First-principles data

1. In2CO (I-42d): HSE06 hybrid DFT (remark: without LO-TO splitting) top zone-centre optical mode 667 cm^-1
2. Mg6In5Bi (Immm): r2SCAN meta-GGA spectral extent of optical hyperbolicity 0.00 eV, average interband ε₂ between 800 and 2500 nm 46
3. Mo5V3 (P4/mmm): r2SCAN meta-GGA formation enthalpy -0.13 eV/atom
4. hP12-tungsten diboride (P63/mmc): r2SCAN meta-GGA EPC constant λ 0.36, partial λ of the lowest three phonon branches relative to λ_tot 25 %, superconducting transition temperature 0.23 K, superconducting critical temperature Tc (anisotropic calculation) 0.32 K, McMillan Tc 0.27 K, Allen-Dynes superconducting critical temperature 0.28 K